According to r2SCAN, NaDyTi2O6 (R3) has a largest squared coupling factor of the longitudinal thickness mode of 31.0 %, a maximum longitudinal piezoelectric strain coefficient of 45.5 pC/N, a maximum longitudinal piezoelectric constant e33 of 5.20 C m⁻², a maximum e31,f of 4.26 C m⁻², a largest g33 over all crystal orientations of 78.1 mV m/N and a maximum energy harvesting figure of merit e31,f²/ε of 27.8 GPa.
At the r2SCAN level, beta-NaFeO2-type InLiS2 shows a largest squared coupling factor of the longitudinal thickness mode of 2.7 %, a maximum longitudinal piezoelectric strain coefficient of 7.8 pC/N, a maximum longitudinal piezoelectric constant e33 of 0.37 C m⁻², a maximum e31,f of 0.33 C m⁻², a largest g33 over all crystal orientations of 105.0 mV m/N and a maximum energy harvesting figure of merit e31,f²/ε of 1.5 GPa.